Simulation summary

r2SCAN+U gives CrMnKF₆ (P3̄1c, trigonal) a mean Bader basin volume V_Bader of K of 20.6 Å3, a mean Bader basin volume V_Bader of Mn of 10.4 Å3, a mean Bader basin volume V_Bader of Cr of 7.5 Å3 and a mean Bader basin volume V_Bader of F of 16.3 Å3.
r2SCAN gives PdNi₃TiZr₂As₄ (Pm, monoclinic) a mean Bader basin volume V_Bader of Zr of 13.6 Å3, a mean Bader basin volume V_Bader of Ti of 10.8 Å3, a mean Bader basin volume V_Bader of Ni of 13.2 Å3, a mean Bader basin volume V_Bader of Pd of 17.2 Å3 and a mean Bader basin volume V_Bader of As of 20.7 Å3.
r2SCAN gives InAg₂Sr₄ (R3̄m, rhombohedral) a mean Bader basin volume V_Bader of Sr of 24.8 Å3, a mean Bader basin volume V_Bader of Ag of 50.5 Å3 and a mean Bader basin volume V_Bader of In of 44.5 Å3.
r2SCAN+rVV10 predicts that Tl₅Se₂Br (I4/mcm, tetragonal) has a mean Bader basin volume V_Bader of Tl of 29.0 Å3, a mean Bader basin volume V_Bader of Se of 30.8 Å3 and a mean Bader basin volume V_Bader of Br of 33.5 Å3.
r2SCAN gives In₃Rh₃Mg (R3̄m, rhombohedral) a mean Bader basin volume V_Bader of Mg of 6.0 Å3, a mean Bader basin volume V_Bader of Rh of 21.5 Å3 and a mean Bader basin volume V_Bader of In of 18.5 Å3.
r2SCAN gives Zn₂YCeAs₂O₂ (P4mm, tetragonal) a mean Bader basin volume V_Bader of Ce of 18.7 Å3, a mean Bader basin volume V_Bader of Y of 14.2 Å3, a mean Bader basin volume V_Bader of Zn of 13.9 Å3, a mean Bader basin volume V_Bader of As of 28.0 Å3 and a mean Bader basin volume V_Bader of O of 13.0 Å3.
r2SCAN+rVV10 predicts that Ag₄IBr₃ (Pmn2₁, orthorhombic) has a mean Bader basin volume V_Bader of Ag of 24.8 Å3, a mean Bader basin volume V_Bader of I of 42.7 Å3 and a mean Bader basin volume V_Bader of Br of 34.2 Å3.
r2SCAN predicts that AuBaH₂ (P2₁/c, monoclinic) has a mean Bader basin volume V_Bader of Ba of 26.1 Å3, a mean Bader basin volume V_Bader of Au of 29.1 Å3 and a mean Bader basin volume V_Bader of H of 9.5 Å3.